Computed values

K2PtSb2 [Cmcm]; B1WC; theoretical smallest direct gap: 1.447 eV